With DFT (r2SCAN), we obtain for monoclinic SrAu4Sn (C2/m) an optical reflectivity R at 450 nm of 53 %, an optical reflectivity R at 550 nm of 66 %, an optical reflectivity R at 633 nm of 67 % and an optical reflectivity R at 650 nm of 67 %.
With DFT (r2SCAN), we obtain for orthorhombic MnFeB2 (Pmn21) an optical reflectivity R at 450 nm of 48 %, an optical reflectivity R at 550 nm of 54 %, an optical reflectivity R at 633 nm of 57 % and an optical reflectivity R at 650 nm of 58 %.
With DFT (r2SCAN), we obtain for MgCuAu6 (P4/mmm) an optical reflectivity R at 450 nm of 47 %, an optical reflectivity R at 550 nm of 56 %, an optical reflectivity R at 633 nm of 85 % and an optical reflectivity R at 650 nm of 87 %.
With DFT (r2SCAN), we obtain for orthorhombic HfAlSi (Cmcm) an optical reflectivity R at 450 nm of 54 %, an optical reflectivity R at 550 nm of 49 %, an optical reflectivity R at 633 nm of 46 % and an optical reflectivity R at 650 nm of 46 %.